Calculated properties

1. FeNi2Ir3 (C2/m): r2SCAN states at Fermi level with spin-orbit coupling 0.92 per eV per atom, cohesive energy with spin-orbit coupling 5.55 eV/atom
2. BeCN2 (I-42d), interstitial N, in equilibrium with the phases into which the crystal would decompose: r2SCAN with HSE06 band edges formation energy with Fermi level in mid gap 3.74 eV